{"compound": "C6H6KLiO7", "space_group": "P-1", "method": "r2SCAN+rVV10", "conventional cell volume (Z = 2) [Å³]": 394.8, "volume per atom [Å³]": 9.400}
{"compound": "aluminum tetraoxycarbide (Al4CO4)", "space_group": "Cmc21", "method": "r2SCAN meta-GGA", "conventional cell volume [Å³]": 444.8, "number of formula units Z": 4}
{"compound": "Fe2W2Ni", "space_group": "Cmmm", "method": "r2SCAN meta-GGA", "conventional cell volume [Å³]": 249.0, "number of formula units Z": 4}
{"compound": "ScAgSTe", "space_group": "Pmm2", "method": "DFT (PBEsol)", "conventional cell volume [Å³]": 88.81, "number of atoms in the cell": 4, "volume per atom [Å³]": 22.20}
{"compound": "PbTe2", "space_group": "Pnnm", "method": "r2SCAN meta-GGA", "conventional cell volume (Z = 2) [Å³]": 237.3}
{"compound": "Mg3TaNb2Pt6", "space_group": "Cmmm", "method": "MS-PBEl", "conventional cell volume [Å³]": 377.3, "number of atoms in the cell": 24}
{"compound": "silver tetrachlorogallate (AgGaCl4)", "space_group": "P-1", "method": "SevenNet-0+D3(BJ) (machine-learned potential)", "conventional cell volume [Å³]": 320.3, "number of atoms in the cell": 12, "volume per atom [Å³]": 26.70}
{"compound": "orthorhombic Ni4B3", "method": "DFT (PBEsol)", "conventional cell volume [Å³]": 228.4, "number of formula units Z": 4}